Calculated properties

compound, theory, remark, phonon contribution to the entropy at 300 K [k_B per atom], zero-point vibrational energy (ZPVE) [meV/atom]
melt-quenched amorphous Si93N7 (density 2.264 g/cm³), r2SCAN+rVV10, a learned potential made the glass, 2.38, 62.5